First-principles data

crystal, symmetry, theory, electronic specific heat coefficient [mJ/(mol K²)]
TiCo2Ge, Fm-3m, PBEsol+DMFT, 25.056